Sc₆Zr₃In [P2₁/m]; r2SCAN; energy above hull (E_hull): 75 meV per atom; energy of cohesion: 4.45 eV per atom; electronic density of states at the Fermi level N(EF): 0.78 per eV per atom; Sommerfeld parameter γ from the bare DOS at EF: 18.3 mJ/(mol K²); density ρ: 4.61 g/cm^3
TmPdZn [Pnma]; r2SCAN; energy above hull (E_hull): 0.0 meV per atom; electronic density of states at the Fermi level N(EF): 0.41 per eV per atom; Sommerfeld parameter γ from the bare DOS at EF: 2.91 mJ/(mol K²); density ρ: 10.13 g/cm^3
Ta₂WMn [Fm3̄m]; r2SCAN; energy above hull (E_hull): 91 meV per atom; energy of cohesion: 6.81 eV per atom; electronic density of states at the Fermi level N(EF): 0.49 per eV per atom; Sommerfeld parameter γ from the bare DOS at EF: 4.60 mJ/(mol K²); density ρ: 15.92 g/cm^3; formation energy with SOC: -0.027 eV per atom
CaCo₂ZnGe₂ [P3̄m1]; r2SCAN; energy above hull (E_hull): 49 meV per atom; energy of cohesion: 3.76 eV per atom; electronic density of states at the Fermi level N(EF): 0.36 per eV per atom; Sommerfeld parameter γ from the bare DOS at EF: 5.10 mJ/(mol K²); density ρ: 6.33 g/cm^3
LaVAs₃ [Pbcm]; r2SCAN; energy above hull (E_hull): 70 meV per atom; energy of cohesion: 4.38 eV per atom; electronic density of states at the Fermi level N(EF): 0.36 per eV per atom; Sommerfeld parameter γ from the bare DOS at EF: 4.20 mJ/(mol K²); density ρ: 6.56 g/cm^3
PdSe [P6₃/mmc]; r2SCAN; energy above hull (E_hull): 90 meV per atom; energy of cohesion: 3.61 eV per atom; electronic density of states at the Fermi level N(EF): 0.46 per eV per atom; Sommerfeld parameter γ from the bare DOS at EF: 2.20 mJ/(mol K²); density ρ: 8.37 g/cm^3 [expt.: PdSe (P42/m): density 7.8 g/cm³]
Sr₂Rh₂Sn₃ [C2/m]; r2SCAN; energy above hull (E_hull): 69 meV per atom; energy of cohesion: 4.11 eV per atom; electronic density of states at the Fermi level N(EF): 0.47 per eV per atom; Sommerfeld parameter γ from the bare DOS at EF: 7.77 mJ/(mol K²); density ρ: 7.13 g/cm^3; formation energy with SOC: -0.641 eV per atom
PuAuSbH [P4/nmm]; r2SCAN; energy above hull (E_hull): 24 meV per atom; energy of cohesion: 3.47 eV per atom; electronic density of states at the Fermi level N(EF): 0.52 per eV per atom; Sommerfeld parameter γ from the bare DOS at EF: 4.92 mJ/(mol K²); density ρ: 12.58 g/cm^3; formation energy with SOC: -0.559 eV per atom
NiPt₈Au₂ [C2/m]; r2SCAN; energy above hull (E_hull): 40 meV per atom; energy of cohesion: 5.18 eV per atom; electronic density of states at the Fermi level N(EF): 0.94 per eV per atom; Sommerfeld parameter γ from the bare DOS at EF: 24.3 mJ/(mol K²); density ρ: 19.75 g/cm^3; formation energy with SOC: 0.005 eV per atom
Mg₂Ru₅GeB₂ [P4/mbm]; r2SCAN; energy above hull (E_hull): 56 meV per atom; energy of cohesion: 5.38 eV per atom; electronic density of states at the Fermi level N(EF): 0.68 per eV per atom; Sommerfeld parameter γ from the bare DOS at EF: 15.9 mJ/(mol K²); density ρ: 8.47 g/cm^3
TiTa2Mo3 [P4/mmm]; r2SCAN; energy above hull (E_hull): 49 meV per atom; energy of cohesion: 6.37 eV per atom; electronic density of states at the Fermi level N(EF): 1.09 per eV per atom; Sommerfeld parameter γ from the bare DOS at EF: 15.36 mJ/(mol K²); density ρ: 11.81 g/cm^3; formation energy with SOC: -0.129 eV per atom
GdRh₃C [Pm3̄m]; r2SCAN; energy above hull (E_hull): 7 meV per atom; energy of cohesion: 6.09 eV per atom; electronic density of states at the Fermi level N(EF): 0.11 per eV per atom; Sommerfeld parameter γ from the bare DOS at EF: 1.25 mJ/(mol K²); density ρ: 10.98 g/cm^3
SrPdSnSi₂ [I4mm]; r2SCAN; energy above hull (E_hull): 91 meV per atom; energy of cohesion: 4.17 eV per atom; electronic density of states at the Fermi level N(EF): 0.34 per eV per atom; Sommerfeld parameter γ from the bare DOS at EF: 3.95 mJ/(mol K²); density ρ: 5.74 g/cm^3; formation energy with SOC: -0.472 eV per atom
Bi2CuS4 [Pnma]; r2SCAN+rVV10; energy above hull (E_hull): 128 meV per atom; energy of cohesion: 3.35 eV per atom; electronic density of states at the Fermi level N(EF): 0.62 per eV per atom; Sommerfeld parameter γ from the bare DOS at EF: 10.15 mJ/(mol K²); density ρ: 5.80 g/cm^3; formation energy with SOC: -0.187 eV per atom
La2NiAgC [P4/mmm]; r2SCAN; energy above hull (E_hull): 22 meV per atom; energy of cohesion: 4.88 eV per atom; electronic density of states at the Fermi level N(EF): 0.82 per eV per atom; Sommerfeld parameter γ from the bare DOS at EF: 9.70 mJ/(mol K²); density ρ: 7.09 g/cm^3
TiV₃Ge₂C₂ [P3m1]; r2SCAN; energy above hull (E_hull): 5 meV per atom; energy of cohesion: 5.83 eV per atom; electronic density of states at the Fermi level N(EF): 0.48 per eV per atom; Sommerfeld parameter γ from the bare DOS at EF: 9.12 mJ/(mol K²); density ρ: 6.35 g/cm^3
La₆RuRh₂Ir [R3]; r2SCAN; energy above hull (E_hull): 41 meV per atom; energy of cohesion: 5.37 eV per atom; electronic density of states at the Fermi level N(EF): 0.49 per eV per atom; Sommerfeld parameter γ from the bare DOS at EF: 11.5 mJ/(mol K²); density ρ: 7.54 g/cm^3; formation energy with SOC: -0.573 eV per atom
La₂Ag₅Zn₅ [Pmmm]; r2SCAN; energy above hull (E_hull): 4 meV per atom; energy of cohesion: 2.74 eV per atom; electronic density of states at the Fermi level N(EF): 0.50 per eV per atom; Sommerfeld parameter γ from the bare DOS at EF: 14.2 mJ/(mol K²); density ρ: 8.11 g/cm^3
Ca₂Au₆Ge₃ [P6̄2m]; r2SCAN; energy above hull (E_hull): 26 meV per atom; energy of cohesion: 3.75 eV per atom; electronic density of states at the Fermi level N(EF): 0.40 per eV per atom; Sommerfeld parameter γ from the bare DOS at EF: 10.2 mJ/(mol K²); density ρ: 10.79 g/cm^3; formation energy with SOC: -0.457 eV per atom
BiNbSe2 [R-3m]; r2SCAN; energy above hull (E_hull): 123 meV per atom; energy of cohesion: 4.07 eV per atom; electronic density of states at the Fermi level N(EF): 0.54 per eV per atom; Sommerfeld parameter γ from the bare DOS at EF: 5.12 mJ/(mol K²); density ρ: 7.75 g/cm^3; formation energy with SOC: -0.637 eV per atom
TlBaCu2Cl6 [C2/c]; r2SCAN+U+rVV10; energy above hull (E_hull): 93 meV per atom; electronic density of states at the Fermi level N(EF): 0.11 per eV per atom; Sommerfeld parameter γ from the bare DOS at EF: 2.6 mJ/(mol K²); density ρ: 4.05 g/cm^3; formation energy with SOC: -1.385 eV per atom
Mn₂Rh₃Si [Cmmm]; r2SCAN; energy above hull (E_hull): 0.0 meV per atom; energy of cohesion: 5.25 eV per atom; electronic density of states at the Fermi level N(EF): 0.23 per eV per atom; Sommerfeld parameter γ from the bare DOS at EF: 3.18 mJ/(mol K²); density ρ: 9.16 g/cm^3
Heusler YPd₂Bi; r2SCAN; energy above hull (E_hull): 107 meV per atom; energy of cohesion: 4.41 eV per atom; electronic density of states at the Fermi level N(EF): 0.27 per eV per atom; Sommerfeld parameter γ from the bare DOS at EF: 2.56 mJ/(mol K²); density ρ: 10.36 g/cm^3; formation energy with SOC: -0.720 eV per atom
Sc₄Co₃Rh [Pmmm]; r2SCAN; energy above hull (E_hull): 4 meV per atom; energy of cohesion: 4.95 eV per atom; electronic density of states at the Fermi level N(EF): 0.27 per eV per atom; Sommerfeld parameter γ from the bare DOS at EF: 5.04 mJ/(mol K²); density ρ: 6.04 g/cm^3
Ti₄GaGeN₂ [P6̄m2]; r2SCAN; energy above hull (E_hull): 28 meV per atom; energy of cohesion: 5.69 eV per atom; electronic density of states at the Fermi level N(EF): 0.45 per eV per atom; Sommerfeld parameter γ from the bare DOS at EF: 8.40 mJ/(mol K²); density ρ: 5.86 g/cm^3
SrPt₂Al [Pnma]; r2SCAN; energy above hull (E_hull): 41 meV per atom; energy of cohesion: 5.20 eV per atom; electronic density of states at the Fermi level N(EF): 0.31 per eV per atom; Sommerfeld parameter γ from the bare DOS at EF: 2.92 mJ/(mol K²); density ρ: 9.87 g/cm^3; formation energy with SOC: -0.965 eV per atom
Rh₂VGe [Pmmn]; r2SCAN; energy above hull (E_hull): 57 meV per atom; energy of cohesion: 5.34 eV per atom; electronic density of states at the Fermi level N(EF): 0.66 per eV per atom; Sommerfeld parameter γ from the bare DOS at EF: 6.16 mJ/(mol K²); density ρ: 9.98 g/cm^3
Ti₈IrAl₂ [Immm]; r2SCAN; energy above hull (E_hull): 77 meV per atom; energy of cohesion: 5.06 eV per atom; electronic density of states at the Fermi level N(EF): 0.77 per eV per atom; Sommerfeld parameter γ from the bare DOS at EF: 20.0 mJ/(mol K²); density ρ: 5.64 g/cm^3; formation energy with SOC: -0.357 eV per atom
MgAu₂ [Cmcm]; r2SCAN; energy above hull (E_hull): 5 meV per atom; energy of cohesion: 3.32 eV per atom; electronic density of states at the Fermi level N(EF): 0.28 per eV per atom; Sommerfeld parameter γ from the bare DOS at EF: 2.01 mJ/(mol K²); density ρ: 13.24 g/cm^3; formation energy with SOC: -0.473 eV per atom
Ca3Zn8Al [R3m]; r2SCAN; energy above hull (E_hull): 105 meV per atom; energy of cohesion: 2.00 eV per atom; electronic density of states at the Fermi level N(EF): 0.39 per eV per atom; Sommerfeld parameter γ from the bare DOS at EF: 10.9 mJ/(mol K²); density ρ: 5.03 g/cm^3
V₆O₁₁ [Cmcm]; r2SCAN+U; energy above hull (E_hull): 54 meV per atom; electronic density of states at the Fermi level N(EF): 0.03 per eV per atom; Sommerfeld parameter γ from the bare DOS at EF: 1.2 mJ/(mol K²); density ρ: 4.29 g/cm^3
Fe₂CoZnC [C2/m]; r2SCAN; energy above hull (E_hull): 219 meV per atom; energy of cohesion: 4.51 eV per atom; electronic density of states at the Fermi level N(EF): 0.37 per eV per atom; Sommerfeld parameter γ from the bare DOS at EF: 4.40 mJ/(mol K²); density ρ: 7.48 g/cm^3